First-principles data

Within r2SCAN meta-GGA, orthorhombic YZr5Pb2Se [Amm2] is found to have a magnetic moment of 0.0 μB per atom.

InGaS3 [Ama2] was studied in r2SCAN+rVV10, where its magnetic moment equals 0.0 μB per atom.

cubic Be4TeO7 [F-43m] was studied in GGA-PBE, where its magnetic moment equals 0.0 μB per atom.

RbFeMo2O8 [P-3m1] (-1.5% uniaxial strain along [1-100]) was studied in DFT-LDA, where its magnetic moment equals 0.1 μB per atom.

rhombohedral MgMnO2 [R-3m] was studied in r2SCAN+U, where its magnetic moment equals 0.0 μB per atom.

cubic TiLi [Pm-3m] was studied in r2SCAN meta-GGA, where its magnetic moment equals 0.6 μB per atom.

xenotime YPO4 [I4_1/amd] was studied in r2SCAN+D4, where its magnetic moment equals 0.0 μB per atom.

Within HSEsol, monoclinic Zn3PI2Br [Pm] is found to have a magnetic moment of 0.0 μB per atom.

Within r2SCAN meta-GGA, ZnIn2Te4 [I-4] is found to have a magnetic moment of 0.0 μB per atom.

NaBaGaH6 [F-43m] was studied in r2SCAN meta-GGA, where its magnetic moment equals 0.0 μB per atom.

triclinic PtS2Cl6 [P-1] was studied in r2SCAN+D4, where its magnetic moment equals 0.0 μB per atom.

Ba2PbSe4 [P21/m] was studied in r2SCAN meta-GGA, where its magnetic moment equals 0.0 μB per atom.